{"compound": "Au", "space_group": "Fm-3m", "method": "r2SCAN", "interband ε2 (3 eV)": 7.8, "interband ε2 (5 eV)": 4.3}
{"compound": "CsNO3", "space_group": "P31", "system": "(11-20) surface, ending in 2 O over O and Cs3N2O, from the bulk band edges", "method": "r2SCAN", "surface electron affinity [eV]": 2.27}
{"compound": "NbCrAlC", "space_group": "P63mc", "method": "r2SCAN", "largest spin moment within a sphere [μB]": 1.79, "best other order less best altermagnet [meV per magnetic atom]": -22}
{"compound": "Ca3In4La", "space_group": "R-3m", "method": "r2SCAN", "electrons per atom (filled shells, La 5d)": 2.4, "band centre from the Fermi level (filled shells, La 5d) [eV]": -2.03, "electrons per atom (filled shells, La 4f)": 0.1, "band centre from the Fermi level (filled shells, La 4f) [eV]": -0.91, "electrons per atom (filled shells, In 5s)": 1.5, "band centre from the Fermi level (filled shells, In 5s) [eV]": -5.36}
{"compound": "MnSn3Ti5", "space_group": "P63/mcm", "method": "r2SCAN", "calculated band gap with spin-orbit coupling [eV]": 0.00}
{"compound": "TeZn", "system": "Tb atom occupying a Zn lattice site", "method": "HSE06", "remark": "4f levels left out", "transition level above valence band (+1/-1) [eV]": 2.15, "transition level below conduction band (+1/-1) [eV]": 0.17}
{"compound": "Ba2In6Mg", "space_group": "P-3m1", "method": "r2SCAN", "states at the Fermi level [per eV per atom]": 0.44}
{"compound": "Heusler GaNi2Ti", "method": "r2SCAN", "interband ε2 (3 eV)": 22, "interband ε2 (5 eV)": 7.2}
{"compound": "Ba(IO3)F", "space_group": "P21/c", "method": "r2SCAN+rVV10", "electrons per atom (filled shells, Ba 5p)": 5.9, "band centre from the valence band top (filled shells, Ba 5p) [eV]": -9.43, "electrons per atom (filled shells, I 5p)": 2.3, "band centre from the valence band top (filled shells, I 5p) [eV]": -4.66, "electrons per atom (filled shells, O 2p)": 5.0, "band centre from the valence band top (filled shells, O 2p) [eV]": -1.81}
{"compound": "SbSc5Te4", "space_group": "Immm", "method": "r2SCAN+rVV10", "field gradient Vzz (Sb) [×10²¹ V/m²]": 2.57, "field gradient's asymmetry (Sb)": 0.33, "quadrupole coupling size (Sb) [MHz]": 33.7, "highest NQR line (Sb) [MHz]": 9.91}
{"compound": "Fe3VZr2", "space_group": "R-3m", "method": "r2SCAN", "calculated band gap [eV]": 0.00}
{"compound": "Ca2(C2O4)Cl2·2H2O", "space_group": "C2/m", "method": "GW (G₀W₀@r2SCAN)", "calculated least direct gap [eV]": 7.38, "quasiparticle weight at valence top": 0.81, "quasiparticle weight at conduction bottom": 0.82}
{"compound": "Al2C3N6", "space_group": "R-3c", "method": "r2SCAN", "mean on site force constant (Al) [N/m]": 241, "mean on site force constant (C) [N/m]": 945, "mean on site force constant (N) [N/m]": 568}
{"compound": "glassy (Al2O3)0.439(SiO2)0.36(TiO2)0.201", "method": "r2SCAN+rVV10", "remark": "a learned potential made the glass", "mean Born charge (Al) [e]": 2.87, "mean Born charge (O) [e]": -1.85, "mean Born charge (Si) [e]": 3.30, "mean Born charge (Ti) [e]": 4.05}
{"compound": "Ta2Ru5Si", "space_group": "Pbam", "method": "r2SCAN", "unscreened plasma energy of free electrons [eV]": 3.21, "least unscreened plasma energy over polarisations [eV]": 2.74, "sunlight absorbed by an opaque piece [%]": 45, "daylight through a 10 nm film [%]": 17, "width of hyperbolic range [eV]": 0.00, "mean interband ε2 from 800 to 2500 nm": 37}
{"compound": "film of monoclinic MoO2 (10-1) on fcc Cu (110)", "method": "r2SCAN+rVV10", "work of separation [J/m²]": 1.23, "shortest distance across [Å]": 1.93, "contact potential [eV]": 1.71}
{"compound": "AgAuO2", "space_group": "I4122", "method": "r2SCAN", "resistivity times mean free path along worst axis [×10⁻¹⁶ Ω m²]": 147}
{"compound": "O25PTa9", "space_group": "I-4", "method": "r2SCAN", "elastic constant (C11) [GPa]": 343, "elastic constant (C12) [GPa]": 108, "elastic constant (C13) [GPa]": 129, "elastic constant (C33) [GPa]": 371, "elastic constant (C44) [GPa]": 57.1, "elastic constant (C66) [GPa]": 158}
{"compound": "NaNbSSe", "space_group": "P63mc", "system": "temperature: 300 K", "method": "r2SCAN", "median speed (heat carriers along the worst direction) [km/s]": 1.4, "median lifetime (heat carriers along the worst direction) [ps]": 10}
{"compound": "LuAlO3", "space_group": "Imma", "method": "r2SCAN", "hole mass (along a) [m_e]": 0.90, "hole mass (along c) [m_e]": 2.9, "hole mass (along b) [m_e]": 6.2}
{"compound": "MoPt", "space_group": "P4/nmm", "method": "r2SCAN", "density of states within about 0.2 eV of the Fermi level [states/eV per atom]": 0.578, "mean Fermi velocity [10⁵ m/s]": 5.712, "Drude plasma energy (mean over directions) [eV]": 6.465, "Drude plasma energy (in the basal plane) [eV]": 7.160, "Drude plasma energy (along c) [eV]": 4.781, "resistivity times mean free path, ρλ (mean over directions) [10⁻¹⁶ Ω m²]": 8.270}
{"compound": "Mg4O9V2", "space_group": "P-3c1", "method": "HSE06", "calculated least direct gap [eV]": 3.56}
{"compound": "C2H6O6S2Zn", "space_group": "Cc", "method": "r2SCAN+rVV10", "hole mass (at 2° from a) [m_e]": 1.6, "hole mass (at 2° from the normal to the ab plane) [m_e]": 32, "hole mass (along b) [m_e]": 46}
{"compound": "Hg4MgTe5", "space_group": "I-4m2", "method": "r2SCAN+rVV10", "shear modulus [GPa]": 13, "Young's modulus [GPa]": 36}